First-principles data

We ran r2SCAN+U on Ca2CoZr2O7 (C2/c) and found that its magnetic moment is 0.00 μB/formula unit. We ran HSE06+D3 on MnNb2O6 (Pbcn) (remark: D3 may have made this false; in its own antiferromagnetic order) and found that its magnetic moment is 0.00 μB/formula unit. We ran r2SCAN on ScRh₃H₄ (P4̄3m) and found that its magnetic moment is 0.00 μB per formula unit. When CoNi (Pm3̄m) is calculated with AM05, the magnetic moment per formula unit is 2.28 μB. We ran r2SCAN on Ba₃Fe₄Zn₂As₄P₂ (I4/mmm) and found that its total spin moment is 0.00 μB per formula unit. When MnFe₆Co₂ (C2/m) is calculated with r2SCAN, the magnetic moment is 22.96 μB per formula unit. When TlCuMnTe2 (Cc) is calculated with r2SCAN, the total magnetic moment is 0.00 μB per formula unit. When LaAuBiSb (P4/nmm) is calculated with r2SCAN, the magnetic moment is 0.00 μB per formula unit.